We ran LDA (VWN) on a sheet of VTe2 and found that its DOS near EF (about ±0.2 eV) is 0.850 states/eV per atom, its spin polarization ratio near the Fermi energy is -14.54 % and its highest spin magnetic moment among all atomic sites is 0.278 μ_B. We ran GGA-PBEsol on OsLiO3 (space group R3c) (same cell size and shape as LiNbO3) and found that its DOS near EF (about ±0.2 eV) is 0.636 states/eV per atom. When Ga3Co (space group P4/mmm) (same cell size and shape as CoAl3) is calculated with rSCAN, the DOS near EF (about ±0.2 eV) is 0.463 states/eV per atom and the average vF is 6.540 10⁵ m/s. When α-Sn (space group Fd-3m) (+0.75% biaxial strain in the (110) plane) is calculated with GGA-PBEsol, the DOS near EF (about ±0.2 eV) is 0.076 states/eV per atom, the Hill shear modulus is 21.81 GPa, the Young's modulus (Voigt–Reuss–Hill average) is 55.39 GPa, the strain energy is 0.715 meV atom⁻¹, the mean biaxial stress (tension positive) is 0.555 GPa and the Voigt-Reuss-Hill Poisson ratio ν_VRH is 0.270. Measurements on unstrained Sn (I41/amd) find a shear modulus of 20 GPa, a Young's modulus of 50 GPa (293 K, annealed) and a Poisson's ratio of 0.34 (298 K). We ran r²SCAN on YCdGe (space group P63/mmc) and found that its DOS near EF (about ±0.2 eV) is 0.460 states/eV per atom. When rock-salt LaS (space group Fm-3m) ((001) in-plane biaxial strain of +2%, no out-of-plane cell relaxation) is calculated with optB88-vdW, the DOS near EF (about ±0.2 eV) is 0.519 states/eV per atom, the average vF is 7.905 10⁵ m/s, the strain energy is 13.85 meV atom⁻¹ and the mean biaxial stress (tension positive) is 4.033 GPa. We ran GGA-PBE on Pd2SrGe2 (space group I4/mmm) and found that its DOS near EF (about ±0.2 eV) is 0.556 states/eV per atom. When Al5MoNbTi (space group P4/mmm) is calculated with revPBE+SOC, the DOS near EF (about ±0.2 eV) is 0.570 states/eV per atom. When ordered Hf0.5Ti0.5N (space group R3m) is calculated with r²SCAN, the DOS near EF (about ±0.2 eV) is 0.347 states/eV per atom, the average vF is 5.109 10⁵ m/s, the unscreened plasma energy averaged over polarisation directions is 4.551 eV, the unscreened plasma energy in the basal plane is 4.623 eV, the intraband plasma frequency ωp (E ∥ c) is 4.402 eV and the ρ0λ averaged over transport directions is 13.21 10⁻¹⁶ Ω m². We ran r²SCAN on hexagonal HfB2 (under 10 GPa pressure) and found that its DOS near EF (about ±0.2 eV) is 0.093 states/eV per atom, its unscreened plasma energy averaged over polarisation directions is 4.933 eV, its unscreened plasma energy in the basal plane is 5.022 eV, its intraband plasma frequency ωp (E ∥ c) is 4.752 eV, its ρ0λ averaged over transport directions is 21.29 10⁻¹⁶ Ω m² and its basal-plane ρλ is 20.57 10⁻¹⁶ Ω m². When Rb3As (space group P63/mmc) is calculated with GGA-PBEsol (remark: doubtful), the DOS near EF (about ±0.2 eV) is 0.082 states/eV per atom. We ran LDA (VWN) on SnIn3Cu2Ag2 (space group Pmm2) and found that its DOS near EF (about ±0.2 eV) is 0.328 states/eV per atom. We ran DFT-LDA on CaF2-type NiSi2 (under 10 GPa pressure) and found that its DOS near EF (about ±0.2 eV) is 0.286 states/eV per atom and its average vF is 6.384 10⁵ m/s. When SnAg3 (space group Pm-3m) is calculated with GGA-PBEsol (remark: doubtful), the DOS near EF (about ±0.2 eV) is 0.287 states/eV per atom. When CdSnSe2 (space group P-4m2) (on the lattice of CdZnSe2) is calculated with revPBE (remark: doubtful), the DOS near EF (about ±0.2 eV) is 0.148 states/eV per atom. We ran GGA-PBEsol on hexagonal close-packed La and found that its DOS near EF (about ±0.2 eV) is 1.841 states/eV per atom, its average vF is 3.557 10⁵ m/s, its unscreened plasma energy averaged over polarisation directions is 5.288 eV, its unscreened plasma energy in the basal plane is 5.106 eV, its intraband plasma frequency ωp (E ∥ c) is 5.635 eV and its ρ0λ averaged over transport directions is 8.336 10⁻¹⁶ Ω m². We ran GGA-PBE on TiZrC (space group R3m) and found that its DOS near EF (about ±0.2 eV) is 0.569 states/eV per atom and its average vF is 3.162 10⁵ m/s. We ran GGA-PBE on NaAg2 (space group Fd-3m) (+1.5% biaxial strain in the (001) plane, other dimensions held) and found that its DOS near EF (about ±0.2 eV) is 0.278 states/eV per atom, its strain energy is 3.098 meV atom⁻¹ and its mean biaxial stress (tension positive) is 1.486 GPa. We ran BLYP on hcp Zn (space group P63/mmc) (at 5 GPa) and found that its DOS near EF (about ±0.2 eV) is 0.210 states/eV per atom, its average vF is 13.54 10⁵ m/s, its unscreened plasma energy averaged over polarisation directions is 8.906 eV, its unscreened plasma energy in the basal plane is 8.587 eV, its intraband plasma frequency ωp (E ∥ c) is 9.511 eV and its ρ0λ averaged over transport directions is 9.691 10⁻¹⁶ Ω m². When Zn (P63/mmc) at ambient pressure is measured, the plasma energy is 10.01 eV and the plasma energy is 10 eV. We ran GGA-PBEsol on MgY (space group Pm-3m) (same cell size and shape as YIr) and found that its DOS near EF (about ±0.2 eV) is 0.788 states/eV per atom and its average vF is 3.666 10⁵ m/s. We ran r²SCAN on HfNbC2 (space group R-3m) and found that its DOS near EF (about ±0.2 eV) is 0.306 states/eV per atom, its average vF is 6.671 10⁵ m/s, its unscreened plasma energy averaged over polarisation directions is 5.838 eV, its unscreened plasma energy in the basal plane is 5.774 eV, its intraband plasma frequency ωp (E ∥ c) is 5.962 eV and its ρ0λ averaged over transport directions is 10.65 10⁻¹⁶ Ω m². When B11 ZrAg (space group P4/nmm) is calculated with rVV10, the DOS near EF (about ±0.2 eV) is 0.585 states/eV per atom and the average vF is 4.796 10⁵ m/s. We ran r²SCAN on the (001) surface of Al2Co (space group I4/mmm) (film 12.4 angstroms in thickness) and found that its DOS near EF (about ±0.2 eV) is 0.722 states/eV per atom. When CsCl-type AlCo (-1.6% (001) biaxial strain) is calculated with GGA-PBEsol, the DOS near EF (about ±0.2 eV) is 0.421 states/eV per atom, the average vF is 3.276 10⁵ m/s, the unscreened plasma energy averaged over polarisation directions is 4.110 eV, the unscreened plasma energy in the basal plane is 3.933 eV, the intraband plasma frequency ωp (E ∥ c) is 4.443 eV and the ρ0λ averaged over transport directions is 15.10 10⁻¹⁶ Ω m².